DFT results

formula & space group & system & theory & remark & result & observed \\
\hline
olivine-type Al$_2$MgS$_4$ & - & sulfur interstitial ($\mathrm{S_{i}}$), in the growth limit that most favours this defect & r²SCAN with HSE06 band edges & - & energy of formation for net charge -2 with the electron chemical potential at the VBM 8.23 eV & - \\
film of cubic BAs(110) on cubic GaAs(110) & - & - & r²SCAN+rVV10 & - & work per unit area to separate the interface into two free surfaces 1.18 J m-2; shortest nearest-neighbour distance across the interface 2.05 angstrom; interface dipole (ID) 0.608 eV & - \\
CuGeAsS & No. 160 & holes & HSE06 + spin-orbit coupling & - & Seebeck coefficient S at T = 600 K and doping concentration 1e+18 cm⁻³ 224 μV K⁻¹; Seebeck coefficient S at T = 600 K and doping concentration 1e+19 cm⁻³ 376 μV K⁻¹; Seebeck coefficient S at T = 600 K and doping concentration 1e+20 cm⁻³ 197 μV K⁻¹; Seebeck coefficient S at T = 600 K and doping concentration 1e+21 cm⁻³ 62 μV K⁻¹ & - \\
HfCd$_5$MgO$_8$ & No. 71 & - & PBEsol & - & electron effective mass 0.19 m_e & - \\
amorphous Ni53Ir29N13Si5 & - & - & r2SCAN & a learned potential made the glass & harmonic heat capacity at 500 K 0.264 J/g·K; harmonic heat capacity at 600 K 0.267 J/g·K & - \\
RuGdO$_4$ & No. 29 & - & HSE06 & - & maximum on-site magnetic moment 6.85 μ_B; net magnetization 0.00 T; min(E$_{non}$-FM) − E$_{FM}$ -52 meV per magnetic atom & - \\
Ba3CaSe4 & Cmmm & holes & HSE06 + spin-orbit coupling & - & maximum S²σ/τ at 300 K for abs(S) ≥ 100 μV/K 8.1 ×10¹⁰ W/(m K² s) & - \\
K3Na3CoF8 & R-3m & - & r²SCAN+U & - & magnetic moment on the cobalt atom 2.65 μ_B & - \\
CrGa$_2$SbO$_8$ & No. 65 & - & r²SCAN+U & - & Néel point 15 K; mean-field ordering temperature 22 K; Weiss temperature 14 K; spin-wave bandwidth 20 meV; spin-wave velocity v$_{sw}$ (maximum) 2.3 km/s; lowest spin-wave speed c$_{min}$ 1.8 km/s & - \\
InLiGeSe$_4$ & No. 82 & - & r2SCAN & - & hole conductivity effective mass (directional harmonic mean) 0.461 m_e & - \\
Cu2GaAlTe4 & I-4 & Si on Ga's site & DD-RSH-CAM & - & (0/+1) donor level above the valence band 1.33 eV; donor ionization energy (0/+1) 0.57 eV; acceptor ionization energy (-1/0) 1.38 eV; (-1/0) acceptor level below the conduction band 0.52 eV & - \\
Ba$_7$SiO$_{13}$B$_3$Br & No. 186 & - & r2SCAN & - & electric field gradient V$_{zz}$ at Si -0.74 ×10²¹ V/m²; EFG asymmetry (Si) 0.00; electric field gradient V$_{zz}$ at B 2.57 ×10²¹ V/m²; EFG asymmetry (B) 0.17; magnitude of C$_Q$(B) 2.52 MHz; highest B NQR frequency 1.27 MHz & - \\
film of L12 NbIr$_3$(111) on hexagonal AlN(11$\bar{2}$0) & - & - & r²SCAN+rVV10 & - & shortest nearest-neighbour distance across the interface 2.06 angstrom; interface dipole (ID) 1.01 eV & - \\
SnAlSe$_2$ & No. 140 & - & r²SCAN+rVV10 & - & ε$_2$^inter(0.5 eV) 17; ε$_2$^inter(0.75 eV) 5.7; ε$_2$^inter(1 eV) 3.7; ε$_2$^inter(1.25 eV) 4.4; ε$_2$^inter(1.5 eV) 1.9; ε$_2$^inter(2 eV) 2.0 & - \\
Au$_2$AsP$_2$ & No. 12 & CB electrons & HSE06 + spin-orbit coupling & - & Seebeck coefficient S at T = 900 K and doping concentration 1e+18 cm⁻³ -23 μV K⁻¹; Seebeck coefficient S at T = 900 K and doping concentration 1e+19 cm⁻³ -45 μV K⁻¹; Seebeck coefficient S at T = 900 K and doping concentration 1e+20 cm⁻³ -92 μV K⁻¹ & - \\
Ga$_6$Fe$_6$Sm & No. 71 & - & r2SCAN & 4f moments left out & maximum on-site magnetic moment 2.49 μ_B; net magnetization 0.82 T; magnitude of the spin polarisation P at the Fermi energy 34 %; min(E$_{non}$-FM) − E$_{FM}$ 19 meV per magnetic atom & - \\
Sc$_3$I$_7$Cl & No. 8 & - & r²SCAN+rVV10 & - & Sc 3d electron count per atom (filled states) 1.7; band center ε_3d − E$_F$ of occupied Sc states -3.71 eV; I 5p electron count per atom (filled states) 5.3; band center ε_5p − E$_F$ of occupied I states -3.83 eV; Cl 3p electron count per atom (filled states) 5.4; band center ε_3p − E$_F$ of occupied Cl states -6.30 eV & - \\
TlRbO$_2$ & No. 166 & - & AFQMC on cohesion (against r²SCAN) & - & AFQMC correction to the cohesive energy 0.09 eV/atom & - \\
La3BiTe6 & Cmc21 & - & r²SCAN+rVV10 & - & electron effective mass 0.56 m_e & - \\
Hg$_5$MgS$_2$Te$_4$ & No. 156 & - & PET-OMat-S (machine-learned potential) & - & incompressibility 36 GPa & - \\
Al$_3$OF$_7$ & No. 5 & - & r2SCAN & - & G-modulus 86 GPa; tensile modulus 210 GPa & - \\
AlYSe$_3$ & No. 6 & absolute temperature 300 K & r²SCAN+rVV10 & - & wavenumber below which modes carry 50% of the heat in a polycrystal with 100 nm grains 70 cm-1; wavenumber below which modes carry 90% of the heat in a polycrystal with 100 nm grains 169 cm-1 & - \\
AlAuSc$_2$ & No. 38 & - & r2SCAN & - & ε$_2$^inter(0.5 eV) 40; ε$_2$^inter(0.75 eV) 44; ε$_2$^inter(1 eV) 43; ε$_2$^inter(1.25 eV) 35; ε$_2$^inter(1.5 eV) 21; ε$_2$^inter(2 eV) 13 & - \\
CaMnSi2O6 & R-3 & -3% uniaxial strain along [11-20] & HSE06 & - & unit-cell parameter c 16.16 angstrom; theoretical density 3.234 g/cm^3; average nearest-neighbor distance 1.705 angstrom; minimum first-shell distance around Ca 2.336 angstrom; maximum first-shell Ca–neighbour separation r$_{max}$ 2.372 angstrom; mean transverse normal strain 1.132 % & unstrained CaMnSi2O6 (johannsenite, C2/c): density = 3.56 g/cm³ \\
NiCu$_2$O$_4$ & No. 15 & - & r²SCAN+U & - & 11 component of the elastic stiffness tensor in Voigt notation 232 GPa; 12 component of the elastic stiffness tensor in Voigt notation 111 GPa; 13 component of the elastic stiffness tensor in Voigt notation 123 GPa; 22 component of the elastic stiffness tensor in Voigt notation 315 GPa; 23 component of the elastic stiffness tensor in Voigt notation 68.0 GPa; 33 component of the elastic stiffness tensor in Voigt notation 202 GPa & - \\
PtIrRuV & No. 47 & - & r2SCAN & - & D(E$_F$) with spin-orbit interaction 0.44 per eV per atom; E$_{coh}$ with spin-orbit coupling 6.01 eV/atom & - \\
Rh$_2$Ta & No. 65 & under biaxial strain of +0.75% in the (100) plane & PET-MAD-S 1.6 (machine-learned potential) & - & strain energy 1.521 meV/atom; average of the two in-plane principal stresses (tension taken as positive) 2.260 GPa & - \\
Ba5Ru2O9Br2 & P63/mmc & - & r²SCAN shifted to the HSE06 gap & - & long-wavelength index of refraction 1.99; electronic contribution to the dielectric constant 3.96; optical constant n at 589 nm 2.08; long-wavelength birefringence 0.015; birefringence at 589 nm 0.018; Abbe number 12 & - \\
LaMg3Zn2 & C2/m & - & r2SCAN & - & volume-normalized absorption cross section of a small nanosphere in water (400–700 nm) 19 μm²/μm³; volume-normalized absorption cross section of a small nanosphere in water (700–1350 nm) 5.2 μm²/μm³ & - \\
α-quartz SiO2 & P3221 & C on O's site next to Ga on Si's site & HSE06 & C_O–Ga_Si(+1) has rearranged away from the named sites; C_O–Ga_Si can rearrange into a lower defect & pairing energy (positive means attraction) for Fermi level in the middle of the gap 0.52 eV & - \\
PbIn$_3$ & No. 221 & - & PET-OMat-S (machine-learned potential) & - & minimum optical phonon frequency ω$_{min}$ at the Γ point (imaginary modes negative) 39.99 cm-1 & - \\
chalcopyrite Ga$_{0.5}$Al$_{0.5}$As & - & - & r²SCAN with HSE06 band edges & - & Fermi-level limit for hole doping measured upward from the top of the valence band -0.52 eV; n-type pinning energy below the conduction band minimum -0.07 eV & - \\